Simulation summary

Formula	Theory	Remark	Effective work function [eV]
CoPt/ZrO$_{2}$ stack	r²SCAN	a learned potential made the glass; this method failed a lab check: effective work function on HfO₂	4.807
Ga/ZrO$_{2}$ stack	r²SCAN	a learned potential made the glass; this method failed a lab check: effective work function on HfO₂	3.970